Simulation summary

With r2SCAN+rVV10, we obtain for Cs2LiGaAs2 (Ibam) a unit cell volume (24 atoms) of 686.9 Å³.
Calculations on SrCaCo<sub>4</sub>As<sub>4</sub> (C2/m) with DFT (PBE) yield a cell volume V of 355.2 Å³ and a number of formula units Z of 2.
Calculations on KInCl<sub>3</sub> (R3) with DFT (PBEsol) yield a volume of the unit cell (hexagonal axes) of 924.6 Å³, a number of atoms in the cell of 30 and a volume per atom of 30.82 Å³.
Calculations on MgGe<sub>2</sub>Bi<sub>2</sub> (C2/m) with r2SCAN+rVV10 yield a unit-cell volume of 2238 Å³ and a number of formula units Z of 16.
With CAM-B3LYP, we obtain for Cd<sub>5</sub>ZnSe<sub>2</sub>S<sub>2</sub>Te<sub>2</sub> (Cm) a conventional cell volume (24 atoms) of 691.6 Å³.
Calculations on Hf<sub>2</sub>SnN MAX phase (P6<sub>3</sub>/mmc) with r2SCANh yield a unit cell volume (8 atoms) of 132.6 Å³ and a volume per atom of 16.57 Å³.
With rVV10, we obtain for beta-SeO<sub>2</sub> (Pmc2<sub>1</sub>) a volume of the unit cell of 175.9 Å³ and a number of formula units Z of 4.
Calculations on AgHf4N2S (P-6m2) with r2SCAN+SOC yield a volume of the unit cell of 121.1 Å³, a number of formula units Z of 1 and a volume per atom of 15.14 Å³.
With r2SCANh, we obtain for YAgBi<sub>22</sub>Al<sub>8</sub>O<sub>48</sub> (Pm) a unit cell volume (Z = 1) of 1190 Å³.
With r2SCAN+rVV10, we obtain for SnMoO<sub>3</sub> (P-1) a unit cell volume of 450.9 Å³, a number of atoms in the cell of 30 and a volume per atom of 15.03 Å³.
Calculations on cubic PbHfO3 (Pm-3m) with PW91 yield a unit-cell volume (Z = 1) of 72.12 Å³.
With PET-OMAD-S (machine-learned potential), we obtain for Cd<sub>3</sub>ZnTe<sub>3</sub>Se (R3m) a unit-cell volume (hexagonal axes) of 744.8 Å³ and a number of formula units Z of 3.
Calculations on CdZnTe<sub>2</sub> (P-4m2) with MACE-MPA-0 (machine-learned potential) yield a unit cell volume of 132.7 Å³ and a number of atoms in the cell of 4.
With SevenNet-l3i5 (machine-learned potential), we obtain for TiInCl6 (R-3) a unit cell volume (hexagonal axes, Z = 3) of 600.0 Å³.
With DFT (r2SCAN), we obtain for SrLaSn<sub>6</sub> (R-3m) a cell volume V (hexagonal axes) of 1362 Å³ and a number of atoms in the cell of 48.
Calculations on SrCd<sub>2</sub>P<sub>2</sub> (P-3m1) with vdW-DF-cx yield a volume of the unit cell (Z = 1) of 117.6 Å³.
With DFT (r2SCAN), we obtain for HfTi4N5 (I4/m) a cell volume V of 199.9 Å³, a number of formula units Z of 2 and a volume per atom of 9.996 Å³.
With SevenNet-l3i5 (machine-learned potential), we obtain for ZnGeO<sub>3</sub> (R32) a cell volume V (hexagonal axes, Z = 6) of 307.4 Å³.
With DFT (r2SCAN), we obtain for RbAuF<sub>4</sub> (Immm) a volume of the unit cell of 408.4 Å³, a number of atoms in the cell of 24 and a volume per atom of 17.01 Å³.
With r2SCAN+rVV10, we obtain for Cu2GaBS4 (I-4) a conventional cell volume of 257.3 Å³ and a number of atoms in the cell of 16.
Calculations on W<sub>4</sub>Cr<sub>9</sub> (R-3m) with r2SCAN+rVV10 yield a unit cell volume (hexagonal axes) of 498.2 Å³ and a number of atoms in the cell of 39.
Calculations on RuW<sub>2</sub>N<sub>3</sub> (R32) with DFT (r2SCAN) yield a unit-cell volume (hexagonal axes) of 364.5 Å³ and a number of atoms in the cell of 36.
With DFT (PBEsol), we obtain for PtNiGe<sub>2</sub> (P2<sub>1</sub>/c) a conventional cell volume of 234.2 Å³ and a number of atoms in the cell of 16.
With DFT (r2SCAN), we obtain for YMnNiSi<sub>2</sub> (P4/nmm) a unit-cell volume (10 atoms) of 158.1 Å³ and a volume per atom of 15.81 Å³.